First-principles data

a (11-2)-oriented SrZn2Sn2 surface (P2_1/m) (outermost layer ZnSn, subsurface Zn) was studied in r2SCAN meta-GGA, where its γ_surf equals 0.60 J m-2.
Within r2SCAN+U, the (10-2) surface of angelellite (Fe4O3(AsO4)2) (P-1) (ending in O over O) is found to have a γ_surf of 0.71 J m-2.
Within r2SCAN+rVV10, a (001)-oriented RbVP2S7 surface (C2) (outermost layer a half-occupied layer of Rb, subsurface S) is found to have a γ_surf of 0.23 J m-2.
a (10-1)-oriented CaSc2Te4 surface (P2/m) was studied in r2SCAN+rVV10 (remark: may be polar), where its γ_surf equals 0.58 J m-2.
Within r2SCAN+rVV10, the (001) surface of Y5SbTe5 (C2/m) (ending in half a plane of Te over YTe) is found to have a γ_surf of 0.74 J m-2.
Within r2SCAN+U+rVV10, a (01-1)-oriented La2CuO2(O2)2 surface (P-1) (remark: may be polar) is found to have a γ_surf of 0.98 J m-2.
a (010)-oriented In2SbTe3 surface (Immm) was studied in RPBE, where its γ_surf equals 0.08 J m-2.
a (11-20)-oriented Ta4PtZn2 surface (P6_222) was studied in r2SCAN meta-GGA, where its γ_surf equals 2.49 J m-2.
The (100) surface of La3Ga3Al2O12 (Ia-3d) was studied in r2SCAN meta-GGA (remark: may be polar), where its γ_surf equals 1.45 J m-2.
a (001)-oriented TlZnCl3 surface (C2/m) (4.9 Å film) was studied in PET-MAD-S 1.6 (machine-learned potential), where its γ_surf equals 0.07 J m-2.
a (110)-oriented NaAc3GeTe3 surface (Pm-3m) was studied in r2SCAN+rVV10, where its γ_surf equals 0.74 J m-2.
Within r2SCAN meta-GGA, the (130) surface of Na2ReO3 (C2/m) (remark: perhaps lowered by a distortion) is found to have a γ_surf of 0.86 J m-2.
a (100)-oriented KAlTe2 surface (I4/mcm) (outermost layer Te, subsurface KAl) was studied in r2SCAN+rVV10, where its γ_surf equals 0.31 J m-2.
The (111) surface of Ti2Rh6B (Fm-3m) (4.5 Å film) was studied in HSE06 hybrid DFT (remark: doubtful: it includes the strain energy of another functional's geometry), where its γ_surf equals 2.39 J m-2.
Within r2SCAN meta-GGA, a (0001)-oriented ZnGa10O16 surface (R3m) is found to have a γ_surf of 0.87 J m-2.
Within DFT (PBEsol), the (010) surface of Li2Mg2Mo3O8 (Cm) is found to have a γ_surf of 1.93 J m-2.
Within r2SCAN meta-GGA, a (100)-oriented Sr2Pd surface (I4/mcm) (3.7 Å film) is found to have a γ_surf of 0.57 J m-2.
a (102)-oriented MoRu3P2 surface (Pmc2_1) was studied in r2SCAN meta-GGA, where its γ_surf equals 2.21 J m-2.
a (100)-oriented ScCuSSe surface (C2/m) (18.6 Å film) was studied in r2SCAN+D3(BJ), where its γ_surf equals 0.61 J m-2.
a (21-32)-oriented ordered Hf0.75Zr0.125Ti0.125 surface (P-6m2) was studied in r2SCAN meta-GGA, where its γ_surf equals 2.11 J m-2.
Within r2SCAN+rVV10, a (301) slab of downeyite (SeO2) is found to have a γ_surf of 0.43 J m-2.
Within r2SCAN meta-GGA, a (10-14)-oriented AgZnAl2 surface (R-3m) (outermost layer AgZnAl2, subsurface AgZnAl2) is found to have a γ_surf of 0.64 J m-2.
Within r2SCAN+rVV10, a (11-2)-oriented Cs2Zn3SnTe6 surface (C2/c) is found to have a γ_surf of 0.33 J m-2.
a (110)-oriented SrYAgSSe2 surface (Cmcm) (3.9 Å film) was studied in PET-OMat-S+D3(BJ) (machine-learned potential), where its γ_surf equals 0.89 J m-2.
The (010) surface of MgCu2SiSe3Te (Cm) (4.1 Å film) was studied in PBEsol+U (remark: doubtful: it includes the strain energy of another functional's geometry), where its γ_surf equals 0.45 J m-2.
Within r2SCAN meta-GGA, the (0001) surface of Ni4SiB (P-6) (no spin) is found to have a γ_surf of 2.31 J m-2.
a (20-1)-oriented AgGaSeS surface (Cc) was studied in r2SCAN meta-GGA, where its γ_surf equals 0.40 J m-2.
a (110)-oriented Mn2Ag2AsS6 surface (C2/m) (5.1 Å film) was studied in DFT-LDA (remark: not the ground state; doubtful: it includes the strain energy of another functional's geometry), where its γ_surf equals 0.71 J m-2.
Within DFT (PBEsol), the (101) surface of Ti2RuNi2Al5 (P4/mmm) (5.7 Å film) is found to have a γ_surf of 2.41 J m-2.
Within r2SCAN meta-GGA, a (001)-oriented TiPdPb surface (I-4c2) is found to have a γ_surf of 1.04 J m-2.
a (101)-oriented LiSiBO4 surface (I-4) was studied in r2SCAN+rVV10 (remark: may be polar), where its γ_surf equals 1.42 J m-2.
Within N12, the (100) surface of TaNbIn (I4mm) (6.9 Å film) (remark: doubtful: it includes the strain energy of another functional's geometry) is found to have a γ_surf of 2.35 J m-2.